## Zn₂MgO₃ [Imm2, #44], mobile electrons
r2SCAN + spin-orbit coupling results
Seebeck coefficient at 600 K (doping 1e+18 per cm³): -417 μV/K
Seebeck coefficient at 600 K (doping 1e+19 per cm³): -226 μV/K
Seebeck coefficient at 600 K (doping 1e+20 per cm³): -78 μV/K